DFT results

| compound | symmetry | method | calculated direct band gap [eV] |
|---|---|---|---|
| NpPuBr5 | P21/m | r²SCAN+rVV10 | 0.16 |
| ZnCo2MnO4 | Amm2 | r²SCAN+U | 1.29 |